FrTlSb in C2/m
functional: r²SCAN+rVV10 shifted to the HSE06 gap
calculated energy difference ΔE (absorption onset minus band gap): 0.19 eV
direct-transition absorption onset at α = 10 × 10⁴ cm⁻¹: 0.89 eV
direct absorption coefficient at 589 nm: 15 per μm
theoretical maximum power conversion efficiency of a 0.5 μm thick solar cell from direct absorption: 15.5 %

Ba2Pd6GaAl in R-3m
functional: r2SCAN meta-GGA
interband contribution to ε2 at 3 eV: 8.0
interband contribution to ε2 at 5 eV: 4.3

Ca2NiRh3 in R-3m
functional: r2SCAN meta-GGA
nearest-neighbour bond length d(Ni–Rh): 2.58 Å
nearest-neighbour bond length d(Ca–Rh): 3.01 Å

Au8CuAgIn2 in Pmmm, 1 + 1 superlattice
functional: DFT (PBEsol)
density of states N(E) averaged over approximately EF ± 0.4 eV: 0.294 states/eV per atom

TiRuRhZn in P4mm, neutral Ti-site vacancy (VTi), 32 atoms per supercell
functional: r2SCAN meta-GGA
density of states N(E) averaged over approximately EF ± 0.4 eV: 0.646 states/eV per atom

Zn5Ga in Cmmm
functional: r2SCAN meta-GGA
Zn 3d orbital occupancy per atom: 10
occupied Zn 3d band centre relative to EF: -7.89 eV
Ga 4s orbital occupancy per atom: 1.7
occupied Ga 4s band centre relative to EF: -6.61 eV
Ga 4p orbital occupancy per atom: 3.4
occupied Ga 4p band centre relative to EF: -4.07 eV

Ba4AsBr5 (100) in Immm, 4.9 Å thick
functional: HSE03
calculated smallest direct gap: 2.125 eV

TlInCl2 in P4mm
functional: r²SCAN+rVV10
energy separation between the two highest valence bands: 1.15 eV

Hf2Si in I4/mcm
functional: r2SCAN meta-GGA
shear modulus: 109 GPa
tensile modulus: 263 GPa
Poisson ratio (ν): 0.20
crystallographic density Dx: 11.5 g/cm^3
hydrostatic bulk modulus: 148 GPa
universal elastic anisotropy index: 0.09
experiment: density 11.7 g/cm³ (C16, X-ray density)

WAu3 in P4/nmm
functional: DFT (PBEsol)
mean atomic volume: 16.8 Å³/atom

CdZnO2 in Cmc21
functional: r2SCAN meta-GGA
ratio of bulk to shear moduli (K/G): 3.91
compressional wave velocity: 5.18 km/s
S-wave velocity VS: 2.26 km/s
vm: 2.55 km/s
Debye temperature (ΘD): 324 K
amorphous limit of the lattice thermal conductivity: 0.98 W/m·K

TaGaAl2 in I4/mmm
functional: r2SCAN meta-GGA
interband contribution to ε2 at 0.5 eV: 5.4
interband contribution to ε2 at 0.75 eV: 9.5
interband contribution to ε2 at 1 eV: 12
interband contribution to ε2 at 1.25 eV: 12
interband contribution to ε2 at 1.5 eV: 11
interband contribution to ε2 at 2 eV: 27